DFT results

Task: estimate the r2SCAN meta-GGA result for CeNiIn2 (Cmcm).
Answer: cell volume V 351.7 Å³ and number of atoms in the cell 16

Task: estimate the PET-MAD-S 1.6 (machine-learned potential) result for ScGe (Cmcm).
Answer: unit cell volume (8 atoms) 152.8 Å³

Task: estimate the DFT (PBEsol) result for the indium gallium sulfide In3GaS4 (I422, no. 97).
Answer: unit cell volume (16 atoms) 368.7 Å³ and volume per atom 23.05 Å³

Task: estimate the MACE-MPA-0 (machine-learned potential) result for the titanium indium carbide Ti6In2C (P4/mmm, no. 123).
Answer: unit cell volume (9 atoms) 147.7 Å³

Q: What does PBE+D2 give for trigonal Te?
A: The unit-cell volume is 96.99 Å³, the number of atoms in the cell is 3 and the volume per atom is 32.33 Å³.

Task: estimate the r2SCAN meta-GGA result for the zirconium niobium tin carbide Zr3NbSn2C2 (P3m1, no. 156).
Answer: cell volume (Z = 1) 139.5 Å³

Q: What does r2SCAN meta-GGA give for the radium platinum hydride RaPtH6 (R-3m, no. 166)?
A: The volume of the conventional unit cell (hexagonal axes, 24 atoms) is 308.9 Å³ and the volume per atom is 12.87 Å³.

Q: What does r2SCAN meta-GGA give for the lead titanium oxide PbTi2O5 (Pmmn, no. 59)?
A: The conventional cell volume is 220.0 Å³ and the number of formula units Z is 2.

Q: What does r2SCAN+rVV10 give for Na3Si2B6 (P-3m1)?
A: The volume of the unit cell is 291.9 Å³ and the number of atoms in the cell is 22.

Q: What does r2SCAN+rVV10 give for SbB3S6 (P-1, no. 2)?
A: The unit cell volume (Z = 2) is 465.4 Å³.

Task: estimate the r2SCAN+U result for NiNa4OF4 (R3m, no. 160).
Answer: cell volume V (hexagonal axes, Z = 6) 687.6 Å³

Task: estimate the r2SCAN+U result for Mg3FeO4 (Pm-3m).
Answer: volume of the conventional unit cell 76.56 Å³, number of atoms in the cell 8 and volume per atom 9.570 Å³

Q: What does r2SCAN meta-GGA give for NiAs-type SnCu?
A: The unit cell volume (4 atoms) is 74.32 Å³.

Q: What does DFT (PBEsol) give for the potassium copper antimonide K3Cu3Sb2 (R-3m, no. 166)?
A: The volume of the conventional unit cell (hexagonal axes) is 651.6 Å³, the number of formula units Z is 3 and the volume per atom is 27.15 Å³.

Q: What does DFT (PBEsol) give for LaNiPt3Ga6 intermetallic (P-6m2, no. 187)?
A: The cell volume V (11 atoms) is 180.2 Å³.

Q: What does r2SCAN+rVV10 give for Sb2Se3 (P21/m, no. 11)?
A: The unit cell volume (10 atoms) is 285.9 Å³.